DFT results

Compound  Space group  Functional  Result
C<sub>10</sub>H<sub>20</sub>O<sub>2</sub>  P2<sub>1</sub>  r²SCAN+rVV10  minimum H–O interatomic distance 0.98 Å; minimum C–H interatomic distance 1.09 Å
AuPtSc<sub>2</sub>  Fm-3m  r²SCAN  minimum Sc–Au interatomic distance 2.89 Å; minimum Sc–Pt interatomic distance 2.89 Å
La<sub>2</sub>RuY  Pnma  r²SCAN  minimum La–Ru interatomic distance 2.80 Å; minimum Y–Ru interatomic distance 2.85 Å
N<sub>5</sub>O<sub>2</sub>Zr<sub>5</sub>  Cm  r²SCAN  minimum Zr–N interatomic distance 2.06 Å; minimum Zr–O interatomic distance 2.12 Å
Mn<sub>4</sub>NbPt  F-43m  r²SCAN  first-neighbor distance r(Mn–Mn) 2.42 Å; minimum Mn–Pt interatomic distance 2.87 Å; minimum Nb–Mn interatomic distance 2.88 Å
AlNi<sub>2</sub>Sc<sub>8</sub>  C2/m  r²SCAN  minimum Sc–Ni interatomic distance 2.55 Å; minimum Sc–Al interatomic distance 3.04 Å; first-neighbor distance r(Sc–Sc) 3.09 Å
BaF<sub>6</sub>Pd<sub>2</sub>  I4/mmm  r²SCAN  minimum Pd–F interatomic distance 2.05 Å; minimum Ba–F interatomic distance 2.69 Å
CF<sub>3</sub>Sc<sub>3</sub>  R-3  r²SCAN+rVV10  minimum Sc–F interatomic distance 2.17 Å; minimum Sc–C interatomic distance 2.25 Å
NbVCP  P-6m2  r²SCAN  minimum V–C interatomic distance 2.10 Å; minimum Nb–C interatomic distance 2.21 Å; minimum V–P interatomic distance 2.45 Å; minimum Nb–P interatomic distance 2.55 Å
NiPt<sub>5</sub>V<sub>4</sub>  P4/mmm  r²SCAN  minimum Ni–Pt interatomic distance 2.66 Å; minimum V–Pt interatomic distance 2.67 Å; first-neighbor distance r(Pt–Pt) 2.70 Å; first-neighbor distance r(V–V) 2.70 Å
Na3Ba2UO6  C2/m  r²SCAN+U  minimum U–O interatomic distance 2.17 Å; minimum Na–O interatomic distance 2.37 Å; minimum Ba–O interatomic distance 2.66 Å
Ag9Si2O8(NO3)  P1  r²SCAN  minimum N–O interatomic distance 1.26 Å; minimum Si–O interatomic distance 1.63 Å; minimum Ag–O interatomic distance 2.11 Å
B<sub>2</sub>CoRuY  I-4m2  r²SCAN  minimum Co–B interatomic distance 2.05 Å; minimum Ru–B interatomic distance 2.05 Å; minimum Y–Co interatomic distance 3.00 Å
As<sub>3</sub>La<sub>2</sub>Pd<sub>4</sub>Te  P-4m2  r²SCAN  minimum Pd–As interatomic distance 2.46 Å; minimum Pd–Te interatomic distance 2.63 Å; minimum La–Pd interatomic distance 3.28 Å
Ag2CoF6  P21/c  r²SCAN+U  minimum Co–F interatomic distance 1.83 Å; minimum Ag–F interatomic distance 2.22 Å
Nb4FeCo  I422  r²SCAN  minimum Fe–Co interatomic distance 2.46 Å; minimum Nb–Co interatomic distance 2.63 Å
Sc11Ge10  I4/mmm  r²SCAN  first-neighbor distance r(Ge–Ge) 2.52 Å; minimum Sc–Ge interatomic distance 2.59 Å
Hf<sub>2</sub>Sc<sub>4</sub>Zr  Immm  r²SCAN  first-neighbor distance r(Hf–Hf) 2.81 Å; minimum Sc–Hf interatomic distance 2.92 Å; first-neighbor distance r(Sc–Sc) 3.20 Å; first-neighbor distance r(Zr–Zr) 3.20 Å
ClPtSe  P4<sub>2</sub>/mmc  r²SCAN  minimum Pt–Cl interatomic distance 2.43 Å; minimum Pt–Se interatomic distance 2.43 Å
O<sub>8</sub>PbU<sub>3</sub>  P-1  r²SCAN+U  minimum U–O interatomic distance 2.14 Å; minimum Pb–O interatomic distance 2.52 Å
Ga<sub>7</sub>Sn  Fm-3m  r²SCAN  first-neighbor distance r(Ga–Ga) 3.01 Å; minimum Ga–Sn interatomic distance 3.01 Å
C<sub>6</sub>H<sub>10</sub>Cl<sub>2</sub>N<sub>2</sub>  C2/c  r²SCAN+rVV10  minimum H–N interatomic distance 1.05 Å; minimum C–H interatomic distance 1.08 Å; first-neighbor distance r(C–C) 1.39 Å; minimum H–Cl interatomic distance 2.06 Å
Suzuki-type Br<sub>8</sub>MnNa<sub>6</sub>  -  r²SCAN+U+rVV10  minimum Mn–Br interatomic distance 2.73 Å; minimum Na–Br interatomic distance 2.93 Å
LaPtSn<sub>2</sub>  Immm  r²SCAN  minimum Pt–Sn interatomic distance 2.66 Å; minimum La–Sn interatomic distance 3.26 Å; minimum La–Pt interatomic distance 3.48 Å